Computed values

compound	theory	remark	result
amorphous Si53Al47 oxide	r²SCAN+rVV10	a learned potential made the glass; this method failed its lab check; its conductivities tend to be low	Allen-Feldman thermal conductivity (100 K) 0.439 W/(m K); Allen-Feldman thermal conductivity (150 K) 0.638 W/(m K); Allen-Feldman thermal conductivity (200 K) 0.782 W/(m K); Allen-Feldman thermal conductivity (250 K) 0.888 W/(m K); Allen-Feldman thermal conductivity (400 K) 1.07 W/(m K); Allen-Feldman thermal conductivity (500 K) 1.14 W/(m K)
amorphous Ge17S50Te33	r²SCAN+rVV10	a learned potential made the glass; this method failed its lab check; its conductivities tend to be low	Allen-Feldman thermal conductivity (600 K) 0.145 W/(m K)